DFT results

La4Bi2S9 (Pnma), Bi vacancy, site 4c at 0.43 0.25 0.44 | r²SCAN+rVV10 with HSE06 band edges (remark: further charges may be stable) | charge-state transition level (1−/1+) referenced to the VBM: 0.70 eV | charge-state transition level (1−/1+) under the CBM: 1.01 eV | charge-state transition level (3−/1−) referenced to the VBM: 0.95 eV | charge-state transition level (3−/1−) under the CBM: 0.75 eV
Lu3B5O12 (No. 53), C_O, Wyckoff site 4g, x = 0.25, y = 0.66, z = 0.25 | r²SCAN with HSE06 band edges (remark: further charges may be stable) | charge-state transition level (2+/4+) referenced to the VBM: 1.70 eV | charge-state transition level (2+/4+) under the CBM: 5.47 eV | charge-state transition level (1+/2+) referenced to the VBM: 2.01 eV | charge-state transition level (1+/2+) under the CBM: 5.16 eV | charge-state transition level (0/1+) referenced to the VBM: 2.54 eV | charge-state transition level (0/1+) under the CBM: 4.63 eV
Sr3(BO3)P (No. 194), Li_Sr, Wyckoff position 4f (1/3, 2/3, 0.6) | DD-RSH-CAM (remark: further charges may be stable) | charge-state transition level (1−/0) referenced to the VBM: 0.90 eV | charge-state transition level (1−/0) under the CBM: 2.67 eV
CaH2P2O7 (C2/c), O vacancy, site 8f at 0.09 0.24 0.6 | r²SCAN with HSE06 band edges (remark: further charges may be stable) | charge-state transition level (0/2+) referenced to the VBM: 2.95 eV | charge-state transition level (0/2+) under the CBM: 4.75 eV
AgBiP2S6 (No. 2), V_S, Wyckoff site 2i, x = 0.18, y = 0.82, z = 0.08 | HSE06 hybrid DFT | charge-state transition level (0/2+) referenced to the VBM: 0.48 eV | charge-state transition level (0/2+) under the CBM: 1.43 eV | charge-state transition level (2−/0) referenced to the VBM: 1.60 eV | charge-state transition level (2−/0) under the CBM: 0.31 eV
CaCuSF (No. 129), Mg_Cu | r²SCAN with HSE06 band edges (remark: further charges may be stable) | charge-state transition level (1−/1+) referenced to the VBM: 2.74 eV | charge-state transition level (1−/1+) under the CBM: 0.15 eV
BiAsSe3 (No. 160), V_As | r²SCAN+rVV10 with HSE06 band edges (remark: further charges may be stable) | charge-state transition level (3−/1+) referenced to the VBM: 0.28 eV | charge-state transition level (3−/1+) under the CBM: 0.49 eV
α-tristrontium phosphate (No. 166), Y_Sr, at (0, 0, 0), Wyckoff 3a | r²SCAN with HSE06 band edges | charge-state transition level (1−/1+) referenced to the VBM: 6.14 eV | charge-state transition level (1−/1+) under the CBM: 1.30 eV | charge-state transition level (3−/1−) referenced to the VBM: 6.55 eV | charge-state transition level (3−/1−) under the CBM: 0.89 eV
indium antimonate (No. 14), N_O, Wyck. 4e, frac. coords [0.36, 0.71, 0.67] | HSE06 hybrid DFT (remark: further charges may be stable) | charge-state transition level (1−/0) referenced to the VBM: 2.28 eV | charge-state transition level (1−/0) under the CBM: 0.46 eV
CsTmZnTe3 (No. 63), Zr_Tm | HSE06 hybrid DFT (remark: 4f levels left out) | charge-state transition level (0/1+) referenced to the VBM: 1.13 eV | charge-state transition level (0/1+) under the CBM: 0.95 eV | charge-state transition level (1−/0) referenced to the VBM: 1.98 eV | charge-state transition level (1−/0) under the CBM: 0.11 eV
HgPbP14 (No. 62), Si_P, Wyckoff 4c, x = 0.09, y = 0.25, z = 0.39 | r²SCAN with HSE06 band edges (remark: further charges may be stable) | charge-state transition level (1−/0) referenced to the VBM: 0.82 eV | charge-state transition level (1−/0) under the CBM: 1.22 eV
AgGaSiSe4 (No. 82), V_Si | HSE06 hybrid DFT (remark: further charges may be stable) | charge-state transition level (3−/2−) referenced to the VBM: 2.01 eV | charge-state transition level (3−/2−) under the CBM: 0.64 eV | charge-state transition level (4−/3−) referenced to the VBM: 2.47 eV | charge-state transition level (4−/3−) under the CBM: 0.17 eV